First-principles data

TaMoFe₄ (P3̄m1, no. 164), -1.2% (0001) biaxial strain; PBEsol+DMFT; coefficient of the T-linear term in the electronic heat capacity 35.898 mJ/(mol K²)
CuAl₂Ru₂ (P2/c, no. 13), periodic 2/2 multilayer; PBEsol+DMFT; coefficient of the T-linear term in the electronic heat capacity 9.270 mJ/(mol K²)
TiW₅ (C2/m, no. 12); PBEsol+DMFT; coefficient of the T-linear term in the electronic heat capacity 6.126 mJ/(mol K²)
Ca₂CdCuO₄ (Cmmm, no. 65); PBEsol+DMFT; coefficient of the T-linear term in the electronic heat capacity 1.784 mJ/(mol K²)
Pd₂Co₃Pt₂Ni (I4̄m2, no. 119), -1.5% (100) biaxial strain; PBEsol+DMFT; coefficient of the T-linear term in the electronic heat capacity 242.08 mJ/(mol K²)
Sc₅Co₄Ga (P4/mmm, no. 123), (101) face, 9.2 Å thick film; PBEsol+DMFT; coefficient of the T-linear term in the electronic heat capacity 38.81 mJ/(mol K²)
SrRh₂Zn₂ (I4/mmm, no. 139), (100) face, 10.6 Å thick film; PBEsol+DMFT; coefficient of the T-linear term in the electronic heat capacity 6.670 mJ/(mol K²)
RuIr₂Co₂ (R3̄m, no. 166); PBEsol+DMFT; coefficient of the T-linear term in the electronic heat capacity 33.300 mJ/(mol K²)